Computed values

r2SCAN run on Nb6WIn (Pm-3) finished: nearest-neighbour spacing d(Nb–Nb) = 2.53 Å, Nb–W nearest-neighbor distance = 2.91 Å, Nb–In nearest-neighbor distance = 2.96 Å
optB86b-vdW run on BiCd(OH)Te2·5H2O (Cm) finished: average volume per atom = 14.2 A^3/atom
HISS run on Fe2PtPd (P4/mmm) (remark: doubtful: it relaxed to a cell whose proportions differ from the given one's by over 8%) finished: calculated band gap = 0.00 eV
r2SCAN run on RuAl/InP (001) interface finished: areal energy density of the interface = 0.84 J/m^2
r2SCAN run on Ru4Al3B2 (P4/mmm) finished: temperature coefficient of resistance (TCR) at 300 K = 0.40 % per K, 77 K resistivity = 2.0 micro-ohm cm, resistivity of a 8 nm nanowire along the most favorable of the three axes at 300 K = 19 micro-ohm cm, current-weighted MFP at 300 K = 18 nm, τ_Drude (300 K) = 25 fs, Wiedemann–Franz electronic thermal conductivity at 300 K = 43 W/m-K
HSE06 run on LT-ZrMo2O8, ε_biax = +1.6% in the (001) plane, all other strains zero finished: calculated minimum direct band gap = 4.857 eV
r2SCAN+rVV10 with HSE06 band edges run on F-43m ZrCoBi(110) on Fm-3m ZrO2(110) finished: valence band discontinuity ΔEv (positive if higher in the film) = 3.52 eV, conduction band discontinuity ΔEc (positive if higher in the film) = -0.18 eV
r2SCAN run on TiVGaN (P-3m1) finished: K0 = 182 GPa
r2SCAN run on ordered CuBr0.5Cl0.5 (I-42d) finished: Cu–Cl nearest-neighbor distance = 2.32 Å, Cu–Br nearest-neighbor distance = 2.46 Å
r2SCAN run on ScPd (Fm-3m) finished: formation energy per atom = -0.61 eV atom⁻¹ [measured: ScPd (phase not stated): formation enthalpy = -179 kJ/mol (298 K, high temperature calorimetry)]
r2SCAN run on L11 NiCu finished: fraction of the positive contribution to thermal expansion canceled by modes with negative Grüneisen parameters at 300 K (r2SCAN) = 0.00 %, αV/3 at 300 K (r2SCAN, full QHA) = 13.7 ppm/K, CTE-mismatch stress per kelvin on a Si substrate (r2SCAN CTE) = 3.16 MPa/K
r2SCAN run on BaPt2P2 (P4/nmm) finished: absorptive part of the interband relative permittivity at 3 eV = 7.2, absorptive part of the interband relative permittivity at 5 eV = 6.7
r2SCAN with HSE06's shift run on melt-quenched amorphous Hf0.57Zr0.19Sc0.16Ti0.08O1.92 (remark: a learned potential made the glass) finished: calculated Tauc gap = 4.581 eV, refractive index (633 nm) = 2.138
r2SCAN+rVV10 run on Li2CeSnBr8 (P-1) finished: Li–Br nearest-neighbor distance = 2.49 Å, Ce–Br nearest-neighbor distance = 2.75 Å, Sn–Br nearest-neighbor distance = 2.90 Å
r2SCAN + spin-orbit coupling run on MoNi12Sb3 (P4/mmm) finished: spin magnetization = 0.15 T
r2SCAN run on Li7SbO6 (R3) finished: mean Bader atomic volume of lithium = 2.9 Å³, mean Bader atomic volume of antimony = 9.0 Å³, mean Bader atomic volume of oxygen = 16.4 Å³